Computed values

According to TM, FeSi (Pm-3m) has a unit cell volume (2 atoms) of 20.37 Å³.
At the B3PW91 level, CsLaIn2Cl6 (No. 146) shows a unit cell volume (hexagonal axes, 30 atoms) of 1204 Å³.
According to r²SCAN+rVV10, Ba3Te2F2 (C2/m) has a unit cell volume (14 atoms) of 435.5 Å³.
According to PET-OMat-S (machine-learned potential), CoAg4Cu5 (No. 156) has a unit cell volume of 143.0 Å³ and a number of formula units Z of 1.
At the DFT (PBEsol) level, Ca2Sc2O5 (No. 123) shows a unit cell volume (Z = 1) of 119.8 Å³ and a volume per atom of 13.31 Å³.
At the HSE06 hybrid DFT level, Cs2K2TeSe (Imma) shows a unit cell volume (24 atoms) of 1066 Å³.
At the r2SCAN meta-GGA level, Zr6ZnAs2 (No. 189) shows a unit cell volume (9 atoms) of 180.7 Å³.
At the r²SCAN+rVV10 level, TiOBr2 (Imm2) shows a unit cell volume of 175.3 Å³ and a number of atoms in the cell of 8.
At the vdW-DF3-opt2 level, MgCo2P2 (No. 139) shows a unit cell volume of 126.7 Å³ and a number of formula units Z of 2.
According to r2SCAN meta-GGA, Ti6PtIn (No. 200) has a unit cell volume (8 atoms) of 134.3 Å³.
According to r²SCAN+rVV10, K3NaTe4 (No. 71) has a unit cell volume of 643.8 Å³, a number of formula units Z of 2 and a volume per atom of 40.24 Å³.
According to DFT (PBE), hexagonal YAlO3 (P63/mmc) has a unit cell volume (Z = 2) of 120.3 Å³.
According to r2SCAN meta-GGA, ScGa2 (Imma) has a unit cell volume of 212.4 Å³ and a number of atoms in the cell of 12.
At the r2SCAN meta-GGA level, NaLiRuNbO6 (No. 7) shows a unit cell volume (20 atoms) of 216.2 Å³ and a volume per atom of 10.81 Å³.
At the r²SCAN+D4 level, Cu4SeO (No. 215) shows a unit cell volume (6 atoms) of 102.3 Å³.
At the r²SCAN+U level, V2B2O5 (No. 4) shows a unit cell volume (18 atoms) of 181.8 Å³.
At the DFT (PBEsol) level, β-LiAl (No. 227) shows a unit cell volume of 251.4 Å³ and a number of atoms in the cell of 16.
According to r2SCAN meta-GGA, Ag2Au2SnPbO4 (No. 5) has a unit cell volume of 347.3 Å³, a number of formula units Z of 2 and a volume per atom of 17.36 Å³.
According to HSE06 hybrid DFT, BaCuO2 (No. 63) has a unit cell volume of 263.6 Å³ and a number of formula units Z of 4.
At the r²SCAN+rVV10 level, LiMgInF6 (P321) shows a unit cell volume of 306.7 Å³ and a number of formula units Z of 3.
At the r2SCAN meta-GGA level, Ti3MoN5 (No. 2) shows a unit cell volume of 702.0 Å³, a number of atoms in the cell of 72 and a volume per atom of 9.750 Å³.
According to r2SCAN meta-GGA, CrV3O9 (No. 194) has a unit cell volume of 498.7 Å³ and a number of formula units Z of 2.
At the DFT (PBE) level, TaNbO5 (P21/m) shows a unit cell volume of 199.0 Å³ and a number of formula units Z of 2.
At the DFT (PBEsol) level, PbSnTe2 (No. 47) shows a unit cell volume of 385.2 Å³ and a number of atoms in the cell of 12.
According to DFT-LDA, BeMg3S3Se (No. 160) has a unit cell volume (hexagonal axes, Z = 3) of 493.4 Å³.
At the r2SCAN meta-GGA level, Y2Mn3RuSi4 (No. 115) shows a unit cell volume (10 atoms) of 160.5 Å³ and a volume per atom of 16.05 Å³.
According to r2SCAN meta-GGA, BaLu2PdO5 (No. 127) has a unit cell volume (Z = 2) of 241.2 Å³.
According to HSE06 hybrid DFT, Y3Zr4O12F (R3) has a unit cell volume (hexagonal axes, 60 atoms) of 729.6 Å³ and a volume per atom of 12.16 Å³.
According to r²SCAN+D3(BJ), TiRu7 (No. 42) has a unit cell volume of 433.5 Å³, a number of atoms in the cell of 32 and a volume per atom of 13.55 Å³.
At the r2SCAN meta-GGA level, CdSe (No. 152) shows a unit cell volume (Z = 3) of 154.1 Å³ and a volume per atom of 25.68 Å³.
According to r²SCAN+D3(BJ), OsO2Cl2 (I4/mmm) has a unit cell volume (10 atoms) of 192.0 Å³ and a volume per atom of 19.20 Å³.
At the r2SCAN meta-GGA level, BaSr4N2S2 (No. 12) shows a unit cell volume of 470.6 Å³, a number of formula units Z of 2 and a volume per atom of 26.14 Å³.